Computed values

| Compound | Space group | Theory | Result |
|---|---|---|---|
| Sc3NiIn2 | #123 | r²SCAN | unit-cell volume (6 atoms) 120.5 Å³ |
| VNbO4 | #51 | GGA-PBEsol | unit cell volume (Z = 2) 211.0 Å³ |